* Rb2OsCl4F2 (space group I4/mmm): r2SCAN+rVV10 ΔH_f -1.86 eV per atom
* low quartz (silicon(IV) oxide), S replacing O (S_O): PBE0 (+1/0) level relative to the valence band maximum 1.94 eV